DFT results

tetragonal Nb₄WGe₃ [#140]; r2SCAN; shear modulus: 110 GPa; Young's modulus: 279 GPa; Poisson ratio: 0.27; density: 9.84 g/cm³; hydrostatic bulk modulus: 205 GPa; universal anisotropy index: 0.15
BiP4O12 [C2/c]; r2SCAN; shear modulus: 35.0 GPa; Young's modulus: 82.1 GPa; Poisson ratio: 0.17; density: 4.00 g/cm³; hydrostatic bulk modulus: 41.0 GPa; universal anisotropy index: 0.51
monoclinic KPt₂Ge₂ [#15]; r2SCAN; shear modulus: 22 GPa; Young's modulus: 61 GPa
orthorhombic BaDyAuSe₃ [#63]; r2SCAN+rVV10; shear modulus: 26 GPa; Young's modulus: 68 GPa
trigonal BaCaCr₂O₈ [#164]; r2SCAN; shear modulus: 18.1 GPa; Young's modulus: 48.9 GPa; Poisson ratio: 0.35; density: 3.27 g/cm³; hydrostatic bulk modulus: 55.0 GPa; universal anisotropy index: 2.0
LaZnSbO [R-3m]; r2SCAN; shear modulus: 20.1 GPa; Young's modulus: 55.1 GPa; Poisson ratio: 0.37; density: 6.42 g/cm³; hydrostatic bulk modulus: 70.9 GPa; universal anisotropy index: 6.2
orthorhombic ScZn₂Ge₂ [#63]; r2SCAN; shear modulus: 59 GPa; Young's modulus: 145 GPa
La3SiO2N3 [Fmm2]; r2SCAN; shear modulus: 73.6 GPa; Young's modulus: 189 GPa; Poisson ratio: 0.28; density: 6.68 g/cm³; hydrostatic bulk modulus: 142 GPa; universal anisotropy index: 0.13
trigonal Ti₃NbAl₂C₂ [#156]; r2SCAN; shear modulus: 125 GPa; Young's modulus: 297 GPa
hexagonal CsK₃ZnSb₂ [#194]; r2SCAN+rVV10; shear modulus: 6.0 GPa; Young's modulus: 16.0 GPa; Poisson ratio: 0.32; density: 3.29 g/cm³; hydrostatic bulk modulus: 14.9 GPa; universal anisotropy index: 2.1
orthorhombic Sr₂BiAlTe₅ [#36]; r2SCAN+rVV10; shear modulus: 18.3 GPa; Young's modulus: 46.9 GPa; Poisson ratio: 0.28; density: 5.77 g/cm³; hydrostatic bulk modulus: 35.3 GPa; universal anisotropy index: 0.77
TbCr6Ge6 [Amm2]; r2SCAN; shear modulus: 78.8 GPa; Young's modulus: 179 GPa; Poisson ratio: 0.14; density: 7.30 g/cm³; hydrostatic bulk modulus: 77.6 GPa; universal anisotropy index: 0.29
rhombohedral Sc₃MoRu₄ [#166]; r2SCAN; shear modulus: 91.1 GPa; Young's modulus: 235 GPa; Poisson ratio: 0.29; density: 8.32 g/cm³; hydrostatic bulk modulus: 185 GPa; universal anisotropy index: 0.26
trigonal Nb₃Mn₈Ir [#156]; r2SCAN; shear modulus: 90.1 GPa; Young's modulus: 212 GPa; Poisson ratio: 0.18; density: 8.82 g/cm³; hydrostatic bulk modulus: 108 GPa; universal anisotropy index: 0.08
Ta2Ga [I4/mcm]; r2SCAN; shear modulus: 131 GPa; Young's modulus: 324 GPa
hexagonal Sc₂Fe₃Ru [#194]; r2SCAN; shear modulus: 63 GPa
orthorhombic Ba₂SrGa₂Si₂ [#71]; r2SCAN; shear modulus: 25.9 GPa; Young's modulus: 63.3 GPa; Poisson ratio: 0.22; density: 4.53 g/cm³; hydrostatic bulk modulus: 37.4 GPa; universal anisotropy index: 0.55
Be2TeSe [R3m]; r2SCAN; shear modulus: 48 GPa; Young's modulus: 116 GPa
trigonal Mg₂V₃Mo₆N₁₂ [#162]; PBEsol; shear modulus: 157 GPa; Young's modulus: 391 GPa
hexagonal Ti₂Cu₃Al [#194]; r2SCAN; shear modulus: 74.2 GPa; Young's modulus: 189 GPa; Poisson ratio: 0.28; density: 6.24 g/cm³; hydrostatic bulk modulus: 140 GPa; universal anisotropy index: 0.05
monoclinic potassium cobalt formate (KCo(HCO₂)₃) [#15]; r2SCAN+U; shear modulus: 15.3 GPa; Young's modulus: 39.1 GPa; Poisson ratio: 0.28; density: 2.36 g/cm³; hydrostatic bulk modulus: 26.0 GPa; universal anisotropy index: 1.2
tetragonal CaRu₂GeSi [#107]; r2SCAN; shear modulus: 65.0 GPa; Young's modulus: 165 GPa; Poisson ratio: 0.27; density: 6.54 g/cm³; hydrostatic bulk modulus: 117 GPa; universal anisotropy index: 0.29
SrCaZnSi3 [Fmmm]; r2SCAN; shear modulus: 47.3 GPa; Young's modulus: 114 GPa; Poisson ratio: 0.21; density: 3.50 g/cm³; hydrostatic bulk modulus: 61.2 GPa; universal anisotropy index: 0.31
orthorhombic Nb₄AlC₂ [#63]; r2SCAN; shear modulus: 114 GPa; Young's modulus: 291 GPa; Poisson ratio: 0.27; density: 7.14 g/cm³; hydrostatic bulk modulus: 214 GPa; universal anisotropy index: 0.52